Simulation summary

- B10 Ba2 H2 Na2 O19 (C2), hole-type charge carriers: HSE06 + spin-orbit coupling (remark: The holes are so heavy that they may hop rather than move in bands, which the calculation assumes) thermoelectric power at 600 K and a carrier density of 1e+18 cm⁻³ 752 μV/K, thermoelectric power at 600 K and a carrier density of 1e+19 cm⁻³ 553 μV/K, thermoelectric power at 600 K and a carrier density of 1e+20 cm⁻³ 354 μV/K, thermoelectric power at 600 K and a carrier density of 1e+21 cm⁻³ 144 μV/K
- ZrMo2O8 (C2/c), electrons: HSE06 + spin-orbit coupling thermoelectric power at 600 K and a carrier density of 1e+18 cm⁻³ -683 μV/K, thermoelectric power at 600 K and a carrier density of 1e+19 cm⁻³ -485 μV/K, thermoelectric power at 600 K and a carrier density of 1e+20 cm⁻³ -292 μV/K, thermoelectric power at 600 K and a carrier density of 1e+21 cm⁻³ -128 μV/K
- F4 K1 Mo1 Na1 O2 (P4/nmm), hole-type charge carriers: r²SCAN + spin-orbit coupling (remark: The holes are so heavy that they may hop rather than move in bands, which the calculation assumes) thermoelectric power at 600 K and a carrier density of 1e+18 cm⁻³ 802 μV/K, thermoelectric power at 600 K and a carrier density of 1e+19 cm⁻³ 604 μV/K, thermoelectric power at 600 K and a carrier density of 1e+20 cm⁻³ 405 μV/K, thermoelectric power at 600 K and a carrier density of 1e+21 cm⁻³ 203 μV/K
- Ba2SiSe4 (P21/m), electrons: r²SCAN + spin-orbit coupling thermoelectric power at 600 K and a carrier density of 1e+18 cm⁻³ -632 μV/K, thermoelectric power at 600 K and a carrier density of 1e+19 cm⁻³ -434 μV/K, thermoelectric power at 600 K and a carrier density of 1e+20 cm⁻³ -242 μV/K, thermoelectric power at 600 K and a carrier density of 1e+21 cm⁻³ -94 μV/K
- Cs3 H5 Pt1 (P4/mbm), hole-type charge carriers: HSE06 + spin-orbit coupling thermoelectric power at 600 K and a carrier density of 1e+18 cm⁻³ 544 μV/K, thermoelectric power at 600 K and a carrier density of 1e+19 cm⁻³ 348 μV/K, thermoelectric power at 600 K and a carrier density of 1e+20 cm⁻³ 168 μV/K
- O11 Sr1 Ta2 V2 (Cm), conduction-band electrons: HSE06 + spin-orbit coupling thermoelectric power at 600 K and a carrier density of 1e+18 cm⁻³ -618 μV/K, thermoelectric power at 600 K and a carrier density of 1e+19 cm⁻³ -421 μV/K, thermoelectric power at 600 K and a carrier density of 1e+20 cm⁻³ -232 μV/K, thermoelectric power at 600 K and a carrier density of 1e+21 cm⁻³ -105 μV/K
- As2 Ga1 Li1 O7 (C2), hole-type charge carriers: HSE06 + spin-orbit coupling thermoelectric power at 600 K and a carrier density of 1e+18 cm⁻³ 797 μV/K, thermoelectric power at 600 K and a carrier density of 1e+19 cm⁻³ 598 μV/K, thermoelectric power at 600 K and a carrier density of 1e+20 cm⁻³ 401 μV/K, thermoelectric power at 600 K and a carrier density of 1e+21 cm⁻³ 208 μV/K
- zavaritskite (BiOF) (P4/nmm), conduction-band electrons: HSE06 + spin-orbit coupling thermoelectric power at 600 K and a carrier density of 1e+18 cm⁻³ -527 μV/K, thermoelectric power at 600 K and a carrier density of 1e+19 cm⁻³ -330 μV/K, thermoelectric power at 600 K and a carrier density of 1e+20 cm⁻³ -149 μV/K, thermoelectric power at 600 K and a carrier density of 1e+21 cm⁻³ -50 μV/K
- Ba2 F6 Mg1 (I4/mmm), hole-type charge carriers: HSE06 + spin-orbit coupling (remark: The holes are so heavy that they may hop rather than move in bands, which the calculation assumes) thermoelectric power at 600 K and a carrier density of 1e+18 cm⁻³ 860 μV/K, thermoelectric power at 600 K and a carrier density of 1e+19 cm⁻³ 661 μV/K, thermoelectric power at 600 K and a carrier density of 1e+20 cm⁻³ 463 μV/K, thermoelectric power at 600 K and a carrier density of 1e+21 cm⁻³ 264 μV/K
- SrZrSiO5 (C2/c), holes: HSE06 + spin-orbit coupling thermoelectric power at 600 K and a carrier density of 1e+18 cm⁻³ 797 μV/K, thermoelectric power at 600 K and a carrier density of 1e+19 cm⁻³ 598 μV/K, thermoelectric power at 600 K and a carrier density of 1e+20 cm⁻³ 400 μV/K, thermoelectric power at 600 K and a carrier density of 1e+21 cm⁻³ 202 μV/K
- TiGeO4 (I-4m2), electrons: r²SCAN + spin-orbit coupling thermoelectric power at 600 K and a carrier density of 1e+18 cm⁻³ -676 μV/K, thermoelectric power at 600 K and a carrier density of 1e+19 cm⁻³ -477 μV/K, thermoelectric power at 600 K and a carrier density of 1e+20 cm⁻³ -279 μV/K, thermoelectric power at 600 K and a carrier density of 1e+21 cm⁻³ -91 μV/K
- BaSr2Ti2O7 (I4/mmm), holes: r²SCAN + spin-orbit coupling thermoelectric power at 600 K and a carrier density of 1e+18 cm⁻³ 772 μV/K, thermoelectric power at 600 K and a carrier density of 1e+19 cm⁻³ 574 μV/K, thermoelectric power at 600 K and a carrier density of 1e+20 cm⁻³ 380 μV/K, thermoelectric power at 600 K and a carrier density of 1e+21 cm⁻³ 210 μV/K